Sc₂S [P6₃mc, No. 186] by r2SCAN → conventional cell volume (6 atoms) 124.7 Å³
NiVO4 [P2/c] by r2SCAN → volume of the unit cell (Z = 2) 111.0 Å³, volume per atom 9.252 Å³
tricopper germanide (Cu₃Ge) [P6₃/mmc, No. 194] by r2SCAN → unit cell volume 106.2 Å³, number of formula units Z 2
PtPdNi₂Si₂ [P4mm, No. 99] by MACE-MPA-0 (machine-learned potential) → volume of the conventional unit cell 77.07 Å³, number of atoms in the cell 6
MnZn4Cd2 [I4/mmm] by HSE06 (remark: not the ground state) → conventional cell volume (14 atoms) 263.4 Å³
tin ditelluride (SnTe₂) [P-3m1, No. 164] by PBE+D3(BJ) → volume of the unit cell (3 atoms) 90.38 Å³
K₄BrCl₃ [Pm-3m, No. 221] by PBEsol → unit cell volume 253.6 Å³, number of formula units Z 1
Bi(SeO3)Br [P212121] by r2SCAN → volume of the conventional unit cell 468.5 Å³, number of formula units Z 4, volume per atom 19.52 Å³